Simulation summary

crystal  symmetry  system  method  remark  result
orthorhombic Ba2Zn2Si3  Cmcm  -  r2SCAN meta-GGA  -  5p-projected electron count per Ba site in the occupied bands 6.0; mean energy of the filled barium 5p states measured from the Fermi level -13.68 eV; 3d-projected electron count per Zn site in the occupied bands 10; mean energy of the filled zinc 3d states measured from the Fermi level -7.73 eV; 3p-projected electron count per Si site in the occupied bands 3.7; mean energy of the filled silicon 3p states measured from the Fermi level -2.74 eV
4H-SiC  -  vanadium dopant on a Si site neighboring a Mg dopant on a Si site  HSE06 hybrid DFT  -  net magnetic moment of the defect with charge +1 2 Bohr magnetons; net magnetic moment of the defect with charge 0 1 Bohr magnetons; net magnetic moment of the defect with charge -1 0 Bohr magnetons; net magnetic moment of the defect with charge -2 1 Bohr magnetons
orthorhombic KPaUO6  Imma  -  r2SCAN meta-GGA  -  me* (DOS) 19 m_e; electron effective density of states (Nc) at 300 K 2e+21 cm⁻³; energy distance from the lowest conduction band to the next 0.00 eV; mh 2.5 m_e; density of states effective mass of holes 3.4 m_e; effective density of states for holes at T = 300 K 1.5e+20 cm⁻³
L21 Fe2VAl  -  free holes  r²SCAN with spin–orbit coupling  The undoped crystal's own electrons and holes change the coefficient by 10 μV/K or more up to 10¹⁹ per cm³ at 300 K, up to 10²⁰ at 600 K and up to 10²⁰ at 900 K, and the second set's often at heavier doping and lower temperature too. Those values, of which some even have their sign reversed, hang on the gap, and on giving electrons and holes the same relaxation time  largest ratio of power factor to scattering time at 300 K 10 ×10¹⁰ W/(m K² s); largest ratio of power factor to scattering time at 600 K 37 ×10¹⁰ W/(m K² s); largest ratio of power factor to scattering time at 900 K 68 ×10¹⁰ W/(m K² s)